{"compound": "K2BiRuO6", "space_group": "Fm-3m", "method": "r²SCAN", "remark": "doubtful: two programs disagree under PBEsol", "ν (Hill average)": 0.140, "aggregate compressional wave velocity VP [km/s]": 4.797}
{"compound": "TiNi2", "space_group": "Fd-3m", "method": "GGA-PBEsol", "ν (Hill average)": 0.293, "aggregate compressional wave velocity VP [km/s]": 6.617, "polycrystalline shear wave velocity [km/s]": 3.580, "Debye temperature (elastic) [K]": 518.5}
{"compound": "InB3N4", "space_group": "P-43m", "method": "GGA-PBEsol", "ν (Hill average)": 0.271, "empirical Vickers hardness estimate [GPa]": 22.70, "aggregate compressional wave velocity VP [km/s]": 9.499, "polycrystalline shear wave velocity [km/s]": 5.327, "Debye temperature (elastic) [K]": 883.9}